Calculated properties

1. ZnAl4As4Se (R3m): DFT-r2SCAN vibrational free energy (50 K) 41 meV/atom, vibrational free energy (100 K) 38 meV/atom, vibrational free energy (200 K) 23 meV/atom, vibrational free energy (298 K) -2 meV/atom, vibrational free energy (600 K) -120 meV/atom, vibrational free energy (1000 K) -334 meV/atom